First-principles data

Compound; Space group; Case; Functional; Remark; Result; experiment
InGaZnO4; -; neutral O vacancy (on the site with bonds of Ga 1.87, Zn 1.98, Zn 1.98, Ga 2.15 Å), ordered crystalline, charge 0; hybrid DFT (HSE06); this method missed its lab check; formation energy (against half a free O2 molecule) 4.11 eV; -
HfTi2NiPd3As4; Pm; -; DFT (r2SCAN); -; states at Fermi level with spin-orbit coupling 0.13 per eV per atom; -
CuCo4GaS8; F-43m; -; hybrid DFT (HSE06); -; "electronic permittivity 10.1; refractive index 3.18; birefringence 0.000; reflectance below the gap 0.272; electronic polarisability 38.9 Å³ per formula unit"; -
1L-BiOBr contacted by RuO2(110); -; -; r²SCAN+rVV10 with HSE06 band edges; this method failed a lab check: a barrier's change between two contacts, against spectra; hole barrier 2.76 eV; -
Zr2RhP; Amm2; -; PET-OMat-S (machine-learned potential); without LO-TO splitting; highest zone-center phonon 312 cm-1; -
BaMn2Ge2; I4/mmm; -; DFT (r2SCAN); -; "interband ε2 (0.5 eV) 16; interband ε2 (0.75 eV) 13; interband ε2 (1 eV) 12; interband ε2 (1.25 eV) 13; interband ε2 (1.5 eV) 16; interband ε2 (2 eV) 20"; -
YRuAl11; C2/m; -; DFT (r2SCAN); -; "colour CIELAB (L*) 86; colour CIELAB (a*) 2; colour CIELAB (b*) 0.00; colour CIELAB (C*) 2"; -
hexagonal MoS2(0001)/apatite Ca5P3O12F(0001); -; -; r²SCAN+rVV10 with HSE06 band edges; -; "valence offset (film less substrate) 1.63 eV; conduction offset (film less substrate) -4.47 eV"; -
WPt4Al3; P4/mmm; -; DFT (r2SCAN); -; formation energy -0.8 eV/atom; -
Ba3InN; C2/m; -; rev-vdW-DF2; -; formation energy -0.5 eV/atom; -
LiSnSbS4; Imma; -; DFT (r2SCAN); -; "electron mass (along c) 0.39 m_e; electron mass (along b) 0.55 m_e; electron mass (along a) 0.60 m_e"; -
PbZnF6; R-3; hole transport; HSE06+SOC; -; "Seebeck coefficient at 900 K (doping 1e+18 per cm³) 838 μV/K; Seebeck coefficient at 900 K (doping 1e+19 per cm³) 640 μV/K; Seebeck coefficient at 900 K (doping 1e+20 per cm³) 441 μV/K; Seebeck coefficient at 900 K (doping 1e+21 per cm³) 242 μV/K"; -
3R-MoS2; R3m; -; r²SCAN+rVV10; -; formation energy -1.0 eV/atom; MoS2 (P63/mmc): formation enthalpy -0.95 eV/atom (298 K)
amorphous Ta74Si26 (at.%); -; -; DFT (r2SCAN); a learned potential made the glass; "harmonic heat capacity (100 K) 0.109 J/(g K); harmonic heat capacity (150 K) 0.135 J/(g K); harmonic heat capacity (200 K) 0.150 J/(g K); harmonic heat capacity (250 K) 0.158 J/(g K); harmonic heat capacity (300 K) 0.163 J/(g K); harmonic heat capacity (400 K) 0.169 J/(g K)"; -
Y5GaSe5; C2/m; -; hybrid DFT (HSE06); -; computed band gap 0.0 eV; -
monoclinic MgWO4; -; point defect Nb_W; hybrid DFT (HSE06); -; "transition level above valence band (0/-1) 1.03 eV; transition level below conduction band (0/-1) 3.82 eV"; -
Ca2Pt3O8; R-3m; point defect Cl_O, 6c site (0, 0, 0.1); DD-RSH-CAM; -; "transition level above valence band (+1/0) 1.89 eV; transition level below conduction band (+1/0) 2.28 eV"; -
K3HSe; Pm-3m; -; r²SCAN+rVV10; -; electron effective mass 0.50 m_e; -
ZrPd6Sn(3 1 1); Fm-3m; -; DFT (r2SCAN); -; surface energy 1.8 J/m2; -
CaPtGeO6; P-31c; -; hybrid DFT (HSE06); -; "sizes of the largest moments within atomic spheres (Pt) 0.46 μB; sizes of the largest moments within atomic spheres (O) 0.22 μB"; -
MnFe4N5; R3m; -; DFT (r2SCAN); -; magnetic moment 0.0 μB/atom; -
Ni3CuN; Pm-3m; -; PET-OMat-S (machine-learned potential); -; volume 10 Å³/atom; -
CsTlSnBr6; P312; -; hybrid DFT (HSE06); -; computed band gap 2.6 eV; -
Pt8Ga2As; P4/mmm; -; DFT (r2SCAN); -; "interband ε2 (3 eV) 15; interband ε2 (5 eV) 6.8"; -